First-principles data

Br<sub>8</sub>Mn<sub>3</sub>Tl [R-3m, no. 166] | r2SCAN+U+rVV10 | mean Bader charge on thallium atoms 0.86 e | mean Bader charge on manganese atoms 1.35 e | mean Bader charge on bromine atoms -0.62 e
Ba<sub>2</sub>BiSn<sub>2</sub> [Cmmm, no. 65] | r2SCAN+rVV10 | mean Bader charge on barium atoms 1.23 e | mean Bader charge on tin atoms -0.72 e | mean Bader charge on bismuth atoms -1.01 e
Rb2UCl6 [C2/m] | r2SCAN+U | mean Bader charge on rubidium atoms 0.89 e | mean Bader charge on uranium atoms 2.41 e | mean Bader charge on chlorine atoms -0.70 e
PS<sub>2</sub>ScSe<sub>2</sub> [P-1, no. 2] | r2SCAN+rVV10 | mean Bader charge on scandium atoms 1.83 e | mean Bader charge on phosphorus atoms 1.07 e | mean Bader charge on selenium atoms -0.59 e | mean Bader charge on sulfur atoms -0.86 e
C<sub>32</sub>H<sub>20</sub>Cu<sub>2</sub>Mo<sub>4</sub>N<sub>4</sub>O<sub>17</sub> [P-1, no. 2] | r2SCAN+rVV10 | mean Bader charge on nitrogen atoms -1.32 e | mean Bader charge on hydrogen atoms 0.11 e | mean Bader charge on copper atoms 1.23 e | mean Bader charge on molybdenum atoms 2.79 e | mean Bader charge on carbon atoms 0.23 e | mean Bader charge on oxygen atoms -1.05 e
BaI<sub>3</sub>Tl [R-3, no. 148] | r2SCAN+rVV10 | mean Bader charge on thallium atoms 0.63 e | mean Bader charge on barium atoms 1.51 e | mean Bader charge on iodine atoms -0.71 e
Ca2Cu3ZnSi4 [P-4m2] | r²SCAN | mean Bader charge on calcium atoms 1.38 e | mean Bader charge on copper atoms -0.45 e | mean Bader charge on zinc atoms 0.03 e | mean Bader charge on silicon atoms -0.36 e
EuCrGeO5 [Pbam] | r2SCAN+U | mean Bader charge on europium atoms 2.07 e | mean Bader charge on chromium atoms 1.91 e | mean Bader charge on germanium atoms 2.49 e | mean Bader charge on oxygen atoms -1.30 e